Computed values

ordered Hf0.5Ti0.5Nb2 in P-3m1, trigonal was studied in a learned potential, on a structure that the potential relaxed and DFT didn't, where its mean atomic volume of the structure optimised with a machine-learned potential and not with DFT equals 18.39 A^3/atom, its energy of formation ΔE_f from a machine-learned interatomic potential at the geometry optimized with that potential rather than DFT equals 0.046 eV atom⁻¹ and its MLIP energy above competing phases (MLIP-relaxed structure, no DFT relaxation) equals 46 meV per atom.